Computed values

r2SCAN+SOC gives electrons in ScInS3 [P21/m] a S (300 K, doping 1e+18 cm⁻³) of -589 μV/K, a S (300 K, doping 1e+19 cm⁻³) of -393 μV/K, a S (300 K, doping 1e+20 cm⁻³) of -209 μV/K and a S (300 K, doping 1e+21 cm⁻³) of -73 μV/K.
r2SCAN+SOC predicts that p-type transport in Se2S [P1] (remark: The undoped crystal's own electrons and holes change the coefficient by 10 μV/K or more up to 10¹⁸ per cm³ at 900 K, and the second set's often at heavier doping and lower temperature too. Those values hang on the gap, and on giving electrons and holes the same relaxation time. r2SCAN usually makes a gap too narrow. HSE06 gives these bands a gap of 1.95 eV) has a S (300 K, doping 1e+18 cm⁻³) of 628 μV/K, a S (300 K, doping 1e+19 cm⁻³) of 430 μV/K, a S (300 K, doping 1e+20 cm⁻³) of 242 μV/K and a S (300 K, doping 1e+21 cm⁻³) of 97 μV/K.
HSE06+SOC predicts that negative charge carriers (e⁻) in AuBS2 [C2/c] has a S (300 K, doping 1e+18 cm⁻³) of -654 μV/K, a S (300 K, doping 1e+19 cm⁻³) of -456 μV/K, a S (300 K, doping 1e+20 cm⁻³) of -262 μV/K and a S (300 K, doping 1e+21 cm⁻³) of -88 μV/K.
r2SCAN+SOC gives holes in SrAg2Ge2 [I4/mmm] (remark: The undoped crystal's own electrons and holes change the coefficient by 10 μV/K or more up to 10²⁰ per cm³ at 300 K, up to 10²¹ at 600 K and up to 10²¹ at 900 K, and the second set's often at heavier doping and lower temperature too. Those values hang on the overlap, and on giving electrons and holes the same relaxation time. r2SCAN can close a real gap) a S (300 K, doping 1e+18 cm⁻³) of 2 μV/K, a S (300 K, doping 1e+19 cm⁻³) of 2 μV/K, a S (300 K, doping 1e+20 cm⁻³) of 2 μV/K and a S (300 K, doping 1e+21 cm⁻³) of 2 μV/K.
r2SCAN+SOC gives p-type transport in AgScCr2O8·2H2O [P-1] (remark: The undoped crystal's own electrons and holes change the coefficient by 10 μV/K or more up to 10¹⁸ per cm³ at 900 K, and the second set's often at heavier doping and lower temperature too. Those values hang on the gap, and on giving electrons and holes the same relaxation time. r2SCAN usually makes a gap too narrow. HSE06 gives these bands a gap of 2.81 eV; The holes are so heavy that they may hop rather than move in bands, which the calculation assumes) a S (300 K, doping 1e+18 cm⁻³) of 703 μV/K, a S (300 K, doping 1e+19 cm⁻³) of 505 μV/K, a S (300 K, doping 1e+20 cm⁻³) of 308 μV/K and a S (300 K, doping 1e+21 cm⁻³) of 124 μV/K.
r2SCAN+SOC gives holes in Pb2TmSbO6 [R-3] a S (300 K, doping 1e+18 cm⁻³) of 635 μV/K, a S (300 K, doping 1e+19 cm⁻³) of 438 μV/K, a S (300 K, doping 1e+20 cm⁻³) of 245 μV/K and a S (300 K, doping 1e+21 cm⁻³) of 90 μV/K.
HSE06+SOC predicts that p-type transport in Li3LaBi2 [P-3m1] has a S (300 K, doping 1e+18 cm⁻³) of -19 μV/K, a S (300 K, doping 1e+19 cm⁻³) of -16 μV/K, a S (300 K, doping 1e+20 cm⁻³) of 28 μV/K and a S (300 K, doping 1e+21 cm⁻³) of 20 μV/K.
r2SCAN+SOC predicts that p-type transport in KGaH2 [Cmcm] has a S (300 K, doping 1e+18 cm⁻³) of 636 μV/K, a S (300 K, doping 1e+19 cm⁻³) of 437 μV/K, a S (300 K, doping 1e+20 cm⁻³) of 239 μV/K and a S (300 K, doping 1e+21 cm⁻³) of 38 μV/K.